Simulation summary

[GGA-PBEsol] B33 ZrPt: enthalpy of formation = -1.1 eV atom⁻¹; vs lab value: formation enthalpy -190 kJ/mol
[r²SCAN] orthorhombic LaCo5Zn7 in Imm2: enthalpy of formation = -0.1 eV atom⁻¹
[r²SCAN+rVV10] monoclinic ScI2Cl in C2/m: enthalpy of formation = -1.8 eV atom⁻¹
[r²SCAN] LaMg2In in P4/mmm: enthalpy of formation = -0.3 eV atom⁻¹
[r²SCAN] rhombohedral Cr5Al2C3 in R-3m: enthalpy of formation = -0.1 eV atom⁻¹
[r²SCAN+rVV10] triclinic C19H15FO2 in P-1: enthalpy of formation = -0.2 eV atom⁻¹
[r²SCAN+rVV10] monoclinic BiRuF7 in P2_1/c: enthalpy of formation = -2.3 eV atom⁻¹
[r²SCAN] cubic TiV4W in F-43m: enthalpy of formation = 0.0 eV atom⁻¹
[GGA-PBEsol] hexagonal MgCdSe2 in P-6m2: enthalpy of formation = -0.8 eV atom⁻¹
[r²SCAN] K2H2P2O6·2H2O in P21/c: enthalpy of formation = -1.7 eV atom⁻¹
[optB86b-vdW] monoclinic C2N2Te4 in P2_1/c (remark: doubtful: it includes the strain energy of another functional's geometry): enthalpy of formation = 0.5 eV atom⁻¹
[GGA-PBEsol] orthorhombic Ba3ZnO4 in Amm2: enthalpy of formation = -2.2 eV atom⁻¹